RbHg3F7 (C2/m)
functional: r2SCAN
VB1–VB2 splitting: 0.15 eV

NdBrF2 (R-3m)
functional: r²SCAN+rVV10
VB1–VB2 splitting: 0.00 eV

Tl2CdGeS4 (I-42m)
functional: r²SCAN+rVV10
VB1–VB2 splitting: 0.88 eV

AgTaF6 (P-31c)
functional: r2SCAN
VB1–VB2 splitting: 0.00 eV

SrNiO3 (P6_3mc)
functional: r²SCAN+U
VB1–VB2 splitting: 0.29 eV

Rb2Cu2CdCl6 (C2/m)
functional: r²SCAN+rVV10
VB1–VB2 splitting: 0.00 eV

SrTi(PO4)2 (C2/m)
functional: r2SCAN
VB1–VB2 splitting: 0.09 eV

RaAl2O(BO3)2 (R32)
functional: r2SCAN
VB1–VB2 splitting: 0.11 eV